First-principles data

formula	symmetry	case	method	result
Zr2Zn3	Fdd2, #43	(110)-oriented surface, 7.7 Å slab	v2-sregTM	workfunction 3.40 eV
Na3PtRh3O8	R-3m, #166	-	r2SCAN shifted to the HSE06 gap	static index of refraction (electronic only) 2.30; clamped-ion dielectric permittivity ε(∞) 5.27; refractive index at a wavelength of 589 nm 2.40; birefringence Δn at long wavelengths 0.377; Δn(589 nm) 0.440; Abbe value 15